Simulation summary

Q: What does PET-OMAD-S (machine-learned potential) give for ScInN2 (R-3m)?
A: The volume of the conventional unit cell (hexagonal axes) is 142.1 Å³ and the number of formula units Z is 3.